{"formula": "YMgNi10", "sg": "Pmmm", "xc": "r²SCAN", "net magnetic moment [μB/atom]": 0.39}
{"formula": "Ba2Pt4InSn3", "sg": "P-4m2", "xc": "r²SCAN", "theoretical band gap [eV]": 0.00}
{"formula": "amorphous Hf42Si34Al24 oxide", "xc": "r2SCAN with HSE06's shift", "remark": "a learned potential made the glass", "theoretical Tauc gap [eV]": 6.02, "refractive index at 633 nm": 1.775}
{"formula": "LiNbO3-type NiTiO3", "xc": "HSE06", "theoretical band gap [eV]": 4.05}
{"formula": "DyYF6", "sg": "P321", "xc": "HSE06", "remark": "4f levels left out", "theoretical least direct gap [eV]": 10.08}
{"formula": "Ta5Re", "sg": "P4/mmm", "xc": "r²SCAN", "density of states within about 0.2 eV of the Fermi level [states/eV per atom]": 0.788}
{"formula": "Mg2SiO4(100) (Pnma)/ScAlN2(100) (Pmc21) [wurtzite (11-20)]", "xc": "r2SCAN+rVV10", "work of separation [J/m²]": 1.51, "shortest distance across [Å]": 2.03, "interface dipole [eV]": -0.988}
{"formula": "KCu2NbSe4", "sg": "Ama2", "case": "Nb antisite on the Cu site (Nb_Cu), Wyckoff position 4b at (0.25, 0.39, 0.25)", "xc": "r2SCAN+rVV10 with HSE06 band edges", "unpaired electrons (charge +2)": 0.00, "unpaired electrons (charge +1)": 1, "unpaired electrons (charge 0)": 0.00, "unpaired electrons (charge -1)": 1}